| Compound | Space group | Theory | Result |
|---|---|---|---|
| orthorhombic La3TcO7 | Cmcm, no. 63 | r²SCAN | mean Bader basin volume (La) 18.2 Å³; mean Bader basin volume (Tc) 9.7 Å³; mean Bader basin volume (O) 13.7 Å³ |
| monoclinic La2VN3 | C2/c, no. 15 | r²SCAN | mean Bader basin volume (La) 19.6 Å³; mean Bader basin volume (V) 9.3 Å³; mean Bader basin volume (N) 14.3 Å³ |
| monoclinic Nb2NiSe4S2 | C2/m, no. 12 | r²SCAN+rVV10 | mean Bader basin volume (Ni) 12.7 Å³; mean Bader basin volume (Nb) 12.6 Å³; mean Bader basin volume (Se) 26.1 Å³; mean Bader basin volume (S) 23.4 Å³ |
| orthorhombic K3TlTe2 | Ibam, no. 72 | r²SCAN+rVV10 | mean Bader basin volume (K) 24.6 Å³; mean Bader basin volume (Tl) 35.8 Å³; mean Bader basin volume (Te) 62.2 Å³ |
| monoclinic Ba7PtAg4 | Cm, no. 8 | r²SCAN | mean Bader basin volume (Ba) 36.7 Å³; mean Bader basin volume (Pt) 44.3 Å³; mean Bader basin volume (Ag) 50.7 Å³ |
| RbYTe2O8 | C2/c | r²SCAN | mean Bader basin volume (Rb) 22.0 Å³; mean Bader basin volume (Y) 12.5 Å³; mean Bader basin volume (Te) 8.8 Å³; mean Bader basin volume (O) 13.5 Å³ |
| EuRh2P2 | I4/mmm | r²SCAN | mean Bader basin volume (Eu) 16.7 Å³; mean Bader basin volume (Rh) 16.0 Å³; mean Bader basin volume (P) 15.6 Å³ |
| cubic YCu4Co3O12 | Im-3, no. 204 | r²SCAN+U | mean Bader basin volume (Y) 11.9 Å³; mean Bader basin volume (Cu) 7.1 Å³; mean Bader basin volume (Co) 8.6 Å³; mean Bader basin volume (O) 10.3 Å³ |
| Ca2Ir3AgSn4 | P-4m2 | r²SCAN | mean Bader basin volume (Ca) 14.7 Å³; mean Bader basin volume (Ir) 28.2 Å³; mean Bader basin volume (Ag) 21.0 Å³; mean Bader basin volume (Sn) 21.4 Å³ |
| triclinic C8H18N2S | P-1, no. 2 | r²SCAN+rVV10 | mean Bader basin volume (C) 8.7 Å³; mean Bader basin volume (H) 7.0 Å³; mean Bader basin volume (N) 15.8 Å³; mean Bader basin volume (S) 17.9 Å³ |
| YMg2Pt9 | P4/mmm | r²SCAN | mean Bader basin volume (Y) 11.9 Å³; mean Bader basin volume (Mg) 5.0 Å³; mean Bader basin volume (Pt) 18.7 Å³ |
| CsSb2S4 | P-1 | r²SCAN+rVV10 | mean Bader basin volume (Cs) 35.3 Å³; mean Bader basin volume (Sb) 23.5 Å³; mean Bader basin volume (S) 28.7 Å³ |
| orthorhombic Ti4NiRu3 | Pmmm, no. 47 | r²SCAN | mean Bader basin volume (Ti) 9.4 Å³; mean Bader basin volume (Ni) 16.1 Å³; mean Bader basin volume (Ru) 20.0 Å³ |
| cubic La12Co6Au | Im-3, no. 204 | r²SCAN | mean Bader basin volume (La) 27.9 Å³; mean Bader basin volume (Co) 22.0 Å³; mean Bader basin volume (Au) 42.2 Å³ |
| trigonal K3Y(BO3)2 | P-3m1, no. 164 | r²SCAN | mean Bader basin volume (K) 19.8 Å³; mean Bader basin volume (Y) 12.4 Å³; mean Bader basin volume (B) 1.7 Å³; mean Bader basin volume (O) 17.3 Å³ |
| tetragonal Cs2KUF8 | I-4m2, no. 119 | r²SCAN+U | mean Bader basin volume (Cs) 34.4 Å³; mean Bader basin volume (K) 21.2 Å³; mean Bader basin volume (U) 14.6 Å³; mean Bader basin volume (F) 15.9 Å³ |